DFT results

## CsTlBr<sub>2</sub> (R-3m)
HSE06+BSE results
binding energy of the lowest direct exciton: 0.599 eV
energy of the lowest bright exciton: 3.700 eV
refractive index at 589 nm with excitons: 2.092

## zinc dioxide (ZnO<sub>2</sub>) (Pa-3)
HSE06+BSE results
binding energy of the lowest direct exciton: 1.061 eV
energy of the lowest bright exciton: 3.583 eV
refractive index at 589 nm with excitons: 1.903

## rubidium perrhenate (RbReO<sub>4</sub>) (I4<sub>1</sub>/a), +3% biaxial strain in the (100) plane
G0W0+BSE results
binding energy of the lowest direct exciton: 3.266 eV
energy of the lowest bright exciton: 4.397 eV
refractive index at 589 nm with excitons: 1.648

## BaHfP<sub>2</sub>O<sub>8</sub> (P-3m1), -1.5% biaxial strain in the (0001) plane
HSE06+BSE results
binding energy of the lowest direct exciton: 1.060 eV
refractive index at 589 nm with excitons: 1.790

## lithium orthoarsenate (Li<sub>3</sub>AsO<sub>4</sub>) (P-43n)
HSE06+BSE results
binding energy of the lowest direct exciton: 1.044 eV
reflectance at 589 nm: 7.898 %
refractive index at 589 nm: 1.782

## orthorhombic perovskite bismuth indate (Pna2<sub>1</sub>)
HSE06+BSE results
binding energy of the lowest direct exciton: 0.412 eV
energy of the lowest bright exciton: 3.928 eV
refractive index at 589 nm with excitons: 2.572

## YLu5WO12 (P1)
HSE06+BSE results
remark: doubtful
binding energy of the lowest direct exciton: 0.911 eV
refractive index at 589 nm with excitons: 2.097

## Ca<sub>2</sub>AsH (P4/nmm), (001) face, 8.1 Å film
HSE06+BSE results
binding energy of the lowest direct exciton: 0.505 eV
energy of the lowest bright exciton: 1.591 eV

## ZrPbO<sub>4</sub> (I-4m2)
HSE06+BSE results
binding energy of the lowest direct exciton: 0.398 eV
refractive index at 589 nm with excitons: 2.442

## rhombohedral RbK2LaCl6 (R3, no. 146), +1.5% strain applied along the [0001] axis
HSE06+BSE results
remark: doubtful
binding energy of the lowest direct exciton: 2.368 eV
energy of the lowest bright exciton: 5.080 eV
refractive index at 589 nm with excitons: 1.689

## CIN (R3m), at 1 GPa
HSE06+BSE results
binding energy of the lowest direct exciton: 1.642 eV
energy of the lowest bright exciton: 4.070 eV
refractive index at 589 nm with excitons: 2.065

## ordered Al<sub>0.75</sub>Ga<sub>0.25</sub>O (P1)
G0W0+BSE results
binding energy of the lowest direct exciton: 0.874 eV
energy of the lowest bright exciton: 3.890 eV
refractive index at 589 nm with excitons: 2.065

## CaCdF<sub>4</sub> (I4<sub>1</sub>/amd)
HSE06+BSE results
binding energy of the lowest direct exciton: 1.098 eV
refractive index at 589 nm with excitons: 1.588

## CsRbSbF<sub>5</sub> (Amm2), +1.6% biaxial strain in the (100) plane
HSE06+BSE results
binding energy of the lowest direct exciton: 1.587 eV
energy of the lowest bright exciton: 4.564 eV
refractive index at 589 nm with excitons: 1.655

## CsNa2BiBr6 (R3), -1.2% biaxial strain in the (0001) plane
HSE06+BSE results
binding energy of the lowest direct exciton: 1.200 eV
energy of the lowest bright exciton: 3.379 eV
refractive index at 589 nm with excitons: 2.149

## HfSiO4 (I41/amd)
HSE06+BSE results
binding energy of the lowest direct exciton: 0.999 eV
energy of the lowest bright exciton: 6.184 eV
refractive index at 589 nm with excitons: 2.025

## monoclinic benzene (C<sub>6</sub>H<sub>6</sub>) (P2<sub>1</sub>/c), at 2 GPa
HSE06+BSE results
binding energy of the lowest direct exciton: 1.698 eV
refractive index at 589 nm with excitons: 1.944